Computed values

* AgBa4PPb (space group P4/mmm): GGA-PBEsol ρ 5.98 g/cm³, Fermi-level density of states 0.46 per eV per atom
* MgCdS2 (space group P3m1), +3% uniaxial strain along [0001], other dimensions held: PBE+D3(BJ) E_strain 4.945 meV/atom, uniaxial normal stress (compression negative) 2.687 GPa
* Ge4Mg4Tl3 (space group C2/m): r²SCAN, from the optical spectrum plasma frequency of the conduction electrons 4.82 eV
* SSeZn2 (space group P3m1), (0001) biaxial strain, ε = -2.4%: GGA-PBEsol harmonic average of the effective mass of holes over crystal directions 0.310 mₑ, E_strain 11.11 meV/atom, mean in-plane stress (negative in compression) -3.669 GPa
* Ta6SnSi (space group Pm-3): r2SCAN meta-GGA computed band gap 0.00 eV
* KMgSn (space group P4/nmm): GGA-PBE ρ 2.97 g/cm³, formation energy with respect to competing phases 24 meV/atom, cohesive energy 2.05 eV per atom, Fermi-level density of states 0.70 per eV per atom
* 2H-AsGa, (10-10) biaxial strain, ε = +1%: GGA-PBEsol lowest zone-centre optic mode frequency (negative when imaginary) 55.59 cm^-1
* Ge2AsP (space group Cm), sheet, 2 layers: PBE+D3(BJ) cleavage energy Ecl 0.52 J/m^2
* BaMgSi (space group Pnma): DD-RSH-CAM with spin-orbit coupling computed band gap 0.30 eV
* rock-salt NSc: PET-OMat-S (machine-learned potential) ΔHf -1.97 eV per atom [experiment: formation enthalpy -68 kcal/mol, or -1.47 eV/atom (298 K)]
* InTiNbN4 (space group Cmc21): r2SCAN meta-GGA ρ 6.62 g/cm³, cohesive energy 5.50 eV per atom
* YVS3 (space group R3c): a learned potential, on a structure that the potential relaxed and DFT didn't volume of the MLFF-optimized structure without DFT optimization 20.48 Å³/atom, MLFF formation energy E_form of the MLFF-optimised structure without DFT re-optimisation -1.639 eV per atom, MLP-predicted formation energy with respect to competing phases for a structure relaxed by the MLP only, without DFT 138 meV/atom